DFT results

- NiPdTe2 in P-1: HSE06 calculated E_gap with SO coupling 0.00 eV
- orthorhombic Sc4AuCSb in Cmcm, No. 63: r²SCAN σ_abs/V for a small spherical nanoparticle in water at λ = 400–700 nm 14 μm²/μm³, σ_abs/V for a small spherical nanoparticle in water at λ = 700–1350 nm 6.7 μm²/μm³